According to r²SCAN, monoclinic lead metaborate [No. 13] has a theoretical Eg of 3.88 eV.